Computed values

## Al (Fm-3m)
RPBE results
cell volume: 67.20 Å³
number of atoms in the cell: 4

## SbAl (I4<sub>1</sub>/amd)
PBEsol results
cell volume: 178.9 Å³
number of formula units Z: 4

## HfWN<sub>2</sub> (C2/m)
rev-vdW-DF2 results
cell volume (24 atoms): 260.9 Å³

## CdCl<sub>2</sub> (Pnnm)
PW91 results
cell volume: 156.0 Å³
number of formula units Z: 2

## Ag<sub>2</sub>CdSiSe<sub>4</sub> (I-42m)
r2SCAN results
cell volume: 411.3 Å³
number of atoms in the cell: 16
volume per atom: 25.71 Å³

## B<sub>5</sub>C<sub>2</sub>N<sub>5</sub> (Amm2)
r2SCANh results
cell volume (Z = 2): 224.9 Å³
volume per atom: 9.370 Å³

## Pb<sub>3</sub>HgSe<sub>4</sub> (P4/mmm)
GFN1-xTB (tight binding) results
cell volume: 203.5 Å³
number of atoms in the cell: 8

## CrOF (Pmmn)
r2SCAN+U+rVV10 results
cell volume: 64.20 Å³
number of formula units Z: 2

## hcp Ru
LDA results
cell volume: 26.25 Å³
number of atoms in the cell: 2

## cuprite (Cu<sub>2</sub>O)
PBEsol results
cell volume (6 atoms): 75.38 Å³
volume per atom: 12.56 Å³

## ordered HfGe<sub>0.5</sub>Si<sub>1.5</sub> (C2)
r2SCAN results
cell volume (12 atoms): 196.6 Å³
volume per atom: 16.38 Å³

## rock-salt YSb
vdW-DF2 results
cell volume (Z = 4): 257.3 Å³

## NiAs-type MgSe
r2SCAN+rVV10 results
cell volume: 81.40 Å³
number of atoms in the cell: 4

## WNbRuNi (P-1)
r2SCAN+rVV10 results
cell volume (4 atoms): 56.90 Å³

## VFeB (Pmma)
PBE results
cell volume (Z = 6): 171.4 Å³

## BaCaZnGa2SnO8 (Pc)
r2SCAN results
cell volume (Z = 2): 408.0 Å³

## HfNi<sub>6</sub>Sb (P4/mmm)
optB88-vdW results
cell volume (8 atoms): 105.0 Å³

## Ba<sub>2</sub>TmInSe<sub>5</sub> (Cmc2<sub>1</sub>)
r2SCAN+rVV10 results
cell volume (36 atoms): 1058 Å³

## TaPd<sub>12</sub>Au<sub>3</sub> (P4/mmm)
r2SCAN results
cell volume (16 atoms): 247.5 Å³

## TiNb3 (P4/mmm)
PET-MAD-S 1.6 (machine-learned potential) results
cell volume: 71.71 Å³
number of formula units Z: 1

## BaPt4Cd (F-43m)
PBEsol results
cell volume: 456.7 Å³
number of formula units Z: 4

## IrSi2 (Cmce)
rVV10 results
cell volume: 370.0 Å³
number of atoms in the cell: 24

## C6H8FeKN3O10 (P2/c)
r2SCAN+U+rVV10 results
cell volume (58 atoms): 592.2 Å³

## Mo<sub>4</sub>RhPt (F-43m)
TM results
cell volume (24 atoms): 375.4 Å³
volume per atom: 15.64 Å³